DFT results

Pb2SiGe2C (P3m1, trigonal) by r2SCAN (remark: doubtful: two programs disagree under PBEsol) => energy relative to the composition-weighted average of Pb2SiGe3 and Pb2SiC3 in their P3m1 forms 66.04 meV atom⁻¹